Computed values

When W5Te2Se2S6 (P-6, No. 174) is calculated with r²SCAN, the calculated Kane energy of the transition across the least direct gap is 0.00 eV.

When Al4SiC4 (Pnma, No. 62) (gap: HSE06, wavelength: 589, thickness: 500) is calculated with r²SCAN, the calculated Kane energy of the transition across the least direct gap is 0.00 eV.

We ran r²SCAN on Cu2MgSiTe3Se (Cm, No. 8) and found that its calculated Kane energy of the transition across the least direct gap is 1.12 eV.

We ran r²SCAN on LiCaAs (Pnma) and found that its calculated Kane energy of the transition across the least direct gap is 0.00 eV.

When Al8GeO14 (Pmc21) is calculated with r²SCAN, the calculated Kane energy of the transition across the least direct gap is 0.00 eV.

When SrCuO2 (Cmcm, No. 63) is calculated with r2SCAN+U, the calculated Kane energy of the transition across the least direct gap is 0.00 eV, the calculated height of the onset of absorption above the band gap is 0.06 eV, the birefringence at 589 nm is 1.249 and the refractive index at 589 nm is 2.68.

When Y2Te3 (Fddd, No. 70) is calculated with r2SCAN+D4, the calculated Kane energy of the transition across the least direct gap is 0.00 eV.